* Mn$_3$Zn$_7$ (C2/m, No. 12): r2SCAN meta-GGA energy above hull 19 meV/atom, cohesive energy 2.08 eV/atom, states at Fermi level 0.40 per eV per atom, unenhanced Sommerfeld coefficient 9.4 mJ/(mol K²), density 7.39 g/cm³
* NbPdPt (Imm2, No. 44): r2SCAN meta-GGA energy above hull 24 meV/atom, cohesive energy 6.03 eV/atom, states at Fermi level 0.58 per eV per atom, unenhanced Sommerfeld coefficient 4.11 mJ/(mol K²), density 13.92 g/cm³, formation energy with spin-orbit coupling -0.618 eV/atom
* PuAuBi$_2$ (P4/nmm, No. 129): r2SCAN+rVV10 energy above hull 0.0 meV/atom, cohesive energy 3.65 eV/atom, states at Fermi level 0.63 per eV per atom, unenhanced Sommerfeld coefficient 5.96 mJ/(mol K²), density 13.71 g/cm³, formation energy with spin-orbit coupling -0.455 eV/atom
* Mg$_2$Rh$_5$SiP$_2$ (P4/mbm, No. 127): r2SCAN meta-GGA energy above hull 94 meV/atom, cohesive energy 4.94 eV/atom, states at Fermi level 0.30 per eV per atom, unenhanced Sommerfeld coefficient 7.2 mJ/(mol K²), density 7.68 g/cm³
* Sr$_4$AuZn$_3$ (Pmm2, No. 25): r2SCAN, harmonic, at constant volume harmonic heat capacity at 298 K by r2SCAN 196.0 J/(mol K)
* Ca$_3$Ce$_2$UAs$_6$ (C2/m, No. 12): r2SCAN+rVV10 energy above hull 3 meV/atom, cohesive energy 4.76 eV/atom, states at Fermi level 0.89 per eV per atom, unenhanced Sommerfeld coefficient 25.1 mJ/(mol K²), density 5.74 g/cm³, formation energy with spin-orbit coupling -1.457 eV/atom
* Mo2Rh (I4/mmm): PBEsol+DMFT electronic heat capacity coefficient γ 3.390 mJ/(mol K²)
* Mg3BeP2N6 (P1): PET-OMAD-S (machine-learned potential) mean linear thermal expansion coefficient at 300 K 4.876 10⁻⁶/K, mean Grüneisen parameter at 300 K 0.970, heat capacity at constant pressure at 300 K 185.4 J/(mol K), entropy at 298.15 K 137.6 J/(mol K)
* Cr$_2$Ru$_3$Ga (P4/mmm, No. 123): PBEsol+DMFT electronic heat capacity coefficient γ 46.074 mJ/(mol K²)
* PtAg$_5$ (Cmmm, No. 65): r2SCAN meta-GGA energy above hull 14 meV/atom, cohesive energy 3.36 eV/atom, states at Fermi level 0.24 per eV per atom, unenhanced Sommerfeld coefficient 3.42 mJ/(mol K²), density 12.07 g/cm³, formation energy with spin-orbit coupling -0.006 eV/atom
* HfZrCu$_2$Si$_4$ (P4mm, No. 99): r2SCAN meta-GGA energy above hull 21 meV/atom, cohesive energy 5.32 eV/atom, states at Fermi level 0.35 per eV per atom, unenhanced Sommerfeld coefficient 6.64 mJ/(mol K²), density 6.92 g/cm³, formation energy with spin-orbit coupling -0.506 eV/atom
* ZnTiN$_2$ (I$\bar{4}$2d, No. 122): r2SCAN meta-GGA isochoric heat capacity (50 K) 9.6 J/(mol K), isochoric heat capacity (100 K) 28.4 J/(mol K), isochoric heat capacity (200 K) 56.0 J/(mol K), isochoric heat capacity (298 K) 72.8 J/(mol K), isochoric heat capacity (600 K) 91.2 J/(mol K), isochoric heat capacity (1000 K) 96.4 J/(mol K)
* ZrCo$_6$P$_4$ (P$\bar{6}$m2, No. 187), +1.2% (10$\bar{1}$0) biaxial strain: PBEsol+DMFT electronic heat capacity coefficient γ 26.04 mJ/(mol K²)
* GeP$_3$ (R$\bar{3}$m, No. 166): r2SCAN meta-GGA cohesive energy 3.48 eV/atom, states at Fermi level 0.20 per eV per atom, unenhanced Sommerfeld coefficient 1.88 mJ/(mol K²), density 3.78 g/cm³
* Y2IrNiAl (Imm2): PBEsol+DMFT electronic heat capacity coefficient γ 9.790 mJ/(mol K²)
* MnIr$_5$Al$_4$ (P4/mmm, No. 123): r2SCAN meta-GGA energy above hull 9 meV/atom, cohesive energy 6.25 eV/atom, states at Fermi level 0.15 per eV per atom, unenhanced Sommerfeld coefficient 3.4 mJ/(mol K²), density 13.76 g/cm³, formation energy with spin-orbit coupling -0.907 eV/atom
* Ca$_3$PCl$_3$ (Pm$\bar{3}$m, No. 221): PET-OMAD-S (machine-learned potential) lowest optical phonon at the zone centre (negative if imaginary) 67.46 cm⁻¹, mean linear thermal expansion coefficient at 300 K 11.08 10⁻⁶/K, mean Grüneisen parameter at 300 K 0.950, heat capacity at constant pressure at 300 K 165.76 J/(mol K), entropy at 298.15 K 237.02 J/(mol K)
* SrSnS2F (P4/nmm): r2SCAN meta-GGA energy above hull 81 meV/atom, cohesive energy 4.33 eV/atom, states at Fermi level 0.18 per eV per atom, unenhanced Sommerfeld coefficient 2.10 mJ/(mol K²), density 4.50 g/cm³, formation energy with spin-orbit coupling -1.957 eV/atom
* Ir$_2$Te$_3$ (Pbcn, No. 60): r2SCAN meta-GGA energy above hull 48 meV/atom, cohesive energy 4.47 eV/atom, states at Fermi level 0.07 per eV per atom, unenhanced Sommerfeld coefficient 0.80 mJ/(mol K²), density 11.33 g/cm³, formation energy with spin-orbit coupling -0.237 eV/atom
* Zr$_4$Ir$_7$Ge$_6$ (Im$\bar{3}$m, No. 229): r2SCAN meta-GGA energy above hull 0.0 meV/atom, cohesive energy 6.48 eV/atom, states at Fermi level 0.20 per eV per atom, unenhanced Sommerfeld coefficient 8.2 mJ/(mol K²), density 13 g/cm³, formation energy with spin-orbit coupling -0.821 eV/atom
* CaSc4Se5 (C2/m): r2SCAN meta-GGA energy above hull 46 meV/atom, cohesive energy 4.97 eV/atom, states at Fermi level 0.48 per eV per atom, unenhanced Sommerfeld coefficient 11.3 mJ/(mol K²), density 4.78 g/cm³
* NbMo$_3$ (P4/mmm, No. 123): DFT (PBEsol) lowest optical phonon at the zone centre (negative if imaginary) 146.7 cm⁻¹, mean linear thermal expansion coefficient at 300 K 4.996 10⁻⁶/K, thermal expansion coefficient across the c axis at 300 K 4.714 10⁻⁶/K, thermal expansion coefficient along the c axis at 300 K 5.560 10⁻⁶/K, mean Grüneisen parameter at 300 K 1.563, heat capacity at constant pressure at 300 K 94.40 J/(mol K)
* Heusler Ru2TaGa (Fm-3m): r2SCAN meta-GGA energy above hull 0.0 meV/atom, cohesive energy 6.50 eV/atom, states at Fermi level 0.016 per eV per atom, unenhanced Sommerfeld coefficient 0.16 mJ/(mol K²), density 12.93 g/cm³, formation energy with spin-orbit coupling -0.658 eV/atom
* Ca3Cu2In4 (C2/m): r2SCAN meta-GGA energy above hull 51 meV/atom, cohesive energy 3.04 eV/atom, states at Fermi level 0.40 per eV per atom, unenhanced Sommerfeld coefficient 8.37 mJ/(mol K²), density 5.40 g/cm³
* Ti$_2$CAs (R3m, No. 160): r2SCAN meta-GGA energy above hull 78 meV/atom, cohesive energy 5.91 eV/atom, states at Fermi level 0.65 per eV per atom, unenhanced Sommerfeld coefficient 6.12 mJ/(mol K²), density 5.72 g/cm³
* Li3Y(BO3)2 (P21/c): r2SCAN meta-GGA vibrational entropy (50 K) 6 J/(mol K), vibrational entropy (100 K) 31 J/(mol K), vibrational entropy (200 K) 102 J/(mol K), vibrational entropy (298 K) 168 J/(mol K), vibrational entropy (600 K) 326 J/(mol K), vibrational entropy (1000 K) 464 J/(mol K)
* MgRhAu (Cmcm): r2SCAN meta-GGA energy above hull 114 meV/atom, cohesive energy 3.85 eV/atom, states at Fermi level 0.50 per eV per atom, unenhanced Sommerfeld coefficient 3.57 mJ/(mol K²), density 11.33 g/cm³, formation energy with spin-orbit coupling -0.329 eV/atom
* Ti$_4$V$_2$In$_3$N$_3$ (C2/c, No. 15): r2SCAN meta-GGA energy above hull 50 meV/atom, cohesive energy 5.18 eV/atom, states at Fermi level 0.51 per eV per atom, unenhanced Sommerfeld coefficient 14.3 mJ/(mol K²), density 6.74 g/cm³
* CrRh$_4$ (I4/m, No. 87), -3% (001) biaxial strain: PBEsol+DMFT electronic heat capacity coefficient γ 34.140 mJ/(mol K²)
* Ga$_4$BiAs$_3$ (Amm2, No. 38): r2SCAN+rVV10 isochoric heat capacity (50 K) 64.0 J/(mol K), isochoric heat capacity (100 K) 127.2 J/(mol K), isochoric heat capacity (200 K) 175.2 J/(mol K), isochoric heat capacity (298 K) 188.0 J/(mol K), isochoric heat capacity (600 K) 196.8 J/(mol K), isochoric heat capacity (1000 K) 198.4 J/(mol K)
* Y$_{10}$In$_3$As$_3$ (P$\bar{6}$2m, No. 189): r2SCAN meta-GGA energy above hull 71 meV/atom, cohesive energy 4.45 eV/atom, states at Fermi level 0.35 per eV per atom, unenhanced Sommerfeld coefficient 13.1 mJ/(mol K²), density 5.66 g/cm³
* Ba$_2$SnGe (Amm2, No. 38): r2SCAN meta-GGA energy above hull 17 meV/atom, cohesive energy 3.57 eV/atom, states at Fermi level 0.25 per eV per atom, unenhanced Sommerfeld coefficient 2.36 mJ/(mol K²), density 5.29 g/cm³, formation energy with spin-orbit coupling -0.767 eV/atom